Calculated properties

| Compound | Symmetry | Case | Functional | Result |
|---|---|---|---|---|
| β-antimony(III) bromide | - | element: Sb | r2SCAN+D4 with spin-orbit coupling | field gradient Vzz at Sb -21.36 10²¹ V/m²; asymmetry η of the gradient at Sb 0.18; quadrupole coupling of ¹²¹Sb 280.5 MHz; frequency of ¹²¹Sb's highest NQR line 83.6 MHz |
| LaSbSe | P4/nmm | - | r2SCAN+rVV10 | field gradient Vzz at Sb -44.00 10²¹ V/m²; asymmetry η of the gradient at Sb 0.00; frequency of ¹²¹Sb's highest NQR line 173.3 MHz |